DFT results

Compound & Space group & Method & Remark & Result \\
\hline
MnP-type PW & Pnma & Meep, on r2SCAN & - & polarization extinction ratio (PER) of the wire grid at 365 nm 34.5 dB; optical transmission through the wire-grid polarizer (WGP) at 365 nm 64 % \\
IrRu₈ & I4/mmm & SevenNet-l3i5 (machine-learned potential) & - & Voigt–Reuss–Hill shear modulus 99.70 GPa; VRH-averaged elastic modulus E 271.5 GPa; elastic stiffness coefficient c11 490.3 GPa; elastic stiffness coefficient c12 199.5 GPa; elastic stiffness coefficient c13 288.1 GPa; elastic stiffness coefficient c33 414.0 GPa \\
Rh₂Sn₂Sr & I4/mmm & r²SCAN & - & hyperbolic spectral bandwidth Δ(ħω) 0.00 eV; mean imaginary part of the interband dielectric function from 800 to 2500 nm 25 \\
NdAlO₃(101̄4) [R3̄c]/BiAlO₃(112̄0) [R3c] & - & r2SCAN+rVV10 with HSE06 band edges & 4f levels left out & VBM of NdAlO₃ relative to BiAlO₃ -0.350 eV; CBM of NdAlO₃ relative to BiAlO₃ 1.65 eV \\